Computed values

formula	symmetry	functional	remark	magnetic moment [μB/formula unit]
MnBr₂Cl	Ama2, no. 40	LDA+U	another spin order may be lower	4.00
CdCa₂P₂	Cmc2₁, no. 36	DFT (r2SCAN)	-	0.00
Li₂B₃N₃Se	P321, no. 150	DFT (r2SCAN)	-	0.00
FeRuO₃	R3m, no. 160	vdW-DF-C09	-	0.00
La8PtP3Te4	R-3m	r2SCAN+rVV10	-	1.82
VMg₄N₄	P4̄3m, no. 215	DFT (PBEsol)	another spin order may be lower	1.00
ThCo₂KN₂	P4₂/mcm, no. 132	DFT (r2SCAN)	the magnetic order is undecided	3.13
HfNbTi2O8	C222	DFT (PBEsol)	-	0.43
OsLi₃O₄	P2₁/c, no. 14	DFT (r2SCAN)	-	0.00
CuPt₂Lu	P4/mmm, no. 123	DFT (r2SCAN)	-	0.00
Cs₃AsO₄	Imm2, no. 44	PBE0	-	0.00
Fe₅MnGe₃	P3̄1m, no. 162	DFT (r2SCAN)	-	11.29
SnZnAg₂S₄	I4̄2m, no. 121	hybrid DFT (HSE06)	-	0.00
SrCoSeO6	P312	r2SCAN+rVV10	another spin order may be lower	1.00
Rb2AgMnCl6	Fm-3m	r2SCAN+U+rVV10	-	4.0
Sr₂P₇I	P2₁3, no. 198	DFT (r2SCAN)	-	0.00
AgMn₂O₄	Fd3̄m, no. 227	DFT (r2SCAN)	another spin order may be lower	7.0
Cd₂Hg	P3̄m1, no. 164	r2SCAN+rVV10	-	0.00
MoZnF₆	R3̄, no. 148	MS-B86bl	-	2.0
SnRuSr₂O₆	Fm3̄m, no. 225	DFT (PBEsol)	other calculations of this phase find no net moment	2.03
FeScC₂	P4/nmm, no. 129	DFT (PBEsol)	other calculations of this phase find no net moment	0.74
Ti3NiSi8	Amm2	DFT (r2SCAN)	-	0.00
BiAgPdNi₅	Amm2, no. 38	DFT (r2SCAN)	another spin order may be lower	2.11
FeRh2Ge	Fm-3m	DFT (r2SCAN)	another spin order may be lower	3.74
GdNaS₂	R3̄m, no. 166	DFT (r2SCAN)	-	0.00
Mn4PtPd2Ni3	P4mm	DFT (LDA)	another spin order may be lower	16.32
Mo₇Si₁₆AsO₄₈	P1, no. 1	hybrid DFT (HSE06)	the magnetic order is undecided	1.00
berthierite (FeSb2S4)	Pnma	B3LYP	in its own antiferromagnetic order	0.00
BiBaRa	I4/mmm, no. 139	DFT (r2SCAN)	-	0.00
CoPt2	P-62m	DFT (r2SCAN)	another spin order may be lower	2.92
Cu6TaNbS8	P-4m2	hybrid DFT (HSE06)	-	0.00
PaLaN₂Se	P4mm, no. 99	r2SCAN+rVV10	-	0.00